Simulation summary

formula & space group & theory & isochoric thermal pressure coefficient γ$_{V}$ (ML potential, 300 K) [MPa/K] \\
\hline
iron protactinium oxide FePaO$_{4}$ & I4$_{1}$/amd & PET-OMat & 1.99 \\
Na$_{2}$ZnSiSe$_{4}$ & I-42m & PET-OMAD & 2.95 \\
intermetallic Ti$_{2}$WRe & Fm-3m & PET-OMAD & 4.33 \\
lutetium thorium hydride LuTh$_{2}$H$_{6}$ & I4/mmm & PET-MAD & 1.71 \\
LaBC$_{5}$ & C222$_{1}$ & PET-OMat & 1.81 \\
intermetallic CeNiAl$_{2}$ & Cmcm & PET-OMat & 1.63 \\